DFT (PBE) gives MnFe2Co (space group P2/m) a volume of the conventional unit cell of 45.54 Å³ and a number of formula units Z of 1.

r2SCAN+rVV10 gives η-Zr4Cu2O a volume of the conventional unit cell of 1830 Å³ and a number of atoms in the cell of 112.

r2SCAN meta-GGA predicts that Sc(TeO3)F (space group Pnna) has a volume of the conventional unit cell (48 atoms) of 709.9 Å³ and a volume per atom of 14.79 Å³.

PET-OMat-S (machine-learned potential) predicts that stannite-type CZTS has a volume of the conventional unit cell of 325.2 Å³ and a number of formula units Z of 2.

r2SCAN meta-GGA gives ZrTiCuIn (space group P4mm) a volume of the conventional unit cell of 72.80 Å³, a number of atoms in the cell of 4 and a volume per atom of 18.20 Å³.

DFT (PBE) gives rhombohedral RbTeF7 (space group R3m) a volume of the conventional unit cell (hexagonal axes) of 771.9 Å³ and a number of formula units Z of 3.

PET-OMAD-S (machine-learned potential) gives orthorhombic Hf2Zr3C2N3 (space group Immm) a volume of the conventional unit cell of 239.7 Å³ and a number of atoms in the cell of 20.

DFT (PBEsol) gives bcc tantalum a volume of the conventional unit cell of 35.36 Å³ and a number of atoms in the cell of 2.

PET-OMAD-S (machine-learned potential) predicts that trigonal TaNbN2 (space group P3m1) has a volume of the conventional unit cell of 126.1 Å³ and a number of formula units Z of 3.

r2SCAN meta-GGA gives rhombohedral U2CN (space group R-3m) a volume of the conventional unit cell (hexagonal axes) of 182.0 Å³ and a number of atoms in the cell of 12.

vdW-DF-cx predicts that orthorhombic V2NiPt2Pd (space group Pmm2) has a volume of the conventional unit cell (6 atoms) of 80.71 Å³.

DFT (PBEsol) gives hexagonal beryllium (space group P63/mmc) a volume of the conventional unit cell (2 atoms) of 15.73 Å³ and a volume per atom of 7.863 Å³.

DFT (PBEsol) predicts that monoclinic Sb2FeAlO6 (space group C2/m) has a volume of the conventional unit cell of 220.1 Å³ and a number of atoms in the cell of 20.

r2SCAN meta-GGA gives orthorhombic lanthanum yttrium sulfide (space group Pnma) a volume of the conventional unit cell (Z = 4) of 469.6 Å³ and a volume per atom of 23.48 Å³.

r2SCAN meta-GGA gives tetragonal FeRh5Zn2 (space group I4/mmm) a volume of the conventional unit cell of 215.0 Å³ and a number of atoms in the cell of 16.

r2SCAN meta-GGA predicts that Ruddlesden-Popper Ba2SnO4 (space group I4/mmm) has a volume of the conventional unit cell of 230.6 Å³, a number of atoms in the cell of 14 and a volume per atom of 16.47 Å³.

r2SCAN meta-GGA predicts that monoclinic AgZn3F8 (space group Cm) has a volume of the conventional unit cell (Z = 2) of 319.4 Å³.

r2SCAN meta-GGA gives tetragonal NaAlS2 (space group I-4m2) a volume of the conventional unit cell (8 atoms) of 161.5 Å³.

r2SCAN+rVV10 gives orthorhombic Rb2Pu2Br7 (space group Cmmm) a volume of the conventional unit cell of 795.3 Å³ and a number of formula units Z of 2.

DFT (PBEsol) gives monoclinic cadmium metavanadate (space group C2/m) a volume of the conventional unit cell (Z = 2) of 250.7 Å³ and a volume per atom of 13.93 Å³.

DFT (PBEsol) gives trigonal lead metaantimonate (space group P-31m) a volume of the conventional unit cell of 132.2 Å³, a number of atoms in the cell of 9 and a volume per atom of 14.69 Å³.

DFT (PBEsol) gives CsNaF2 (space group R-3m) a volume of the conventional unit cell (hexagonal axes) of 227.0 Å³ and a number of formula units Z of 3.

DFT-LDA gives rhombohedral GeVCSn (space group R3m) a volume of the conventional unit cell (hexagonal axes, 12 atoms) of 201.3 Å³.

r2SCAN meta-GGA gives orthorhombic Er3Ag3Ga8 (space group Immm) a volume of the conventional unit cell (Z = 2) of 515.8 Å³.